First-principles data

Q: What does BEEF-vdW, on RPBE's structures give for a (001)-oriented CsRuIr2As3 surface (F222, orthorhombic) (slab: large) (remark: relaxed again to a volume 8% larger than its try's)?
A: The O adsorption energy (BEEF-vdW) is 0.30 eV, the ΔE_H2O* (BEEF-vdW) is -0.58 eV and the BEEF-vdW adsorption energy difference E_ads(O) − E_ads(H2O) is 0.89 eV.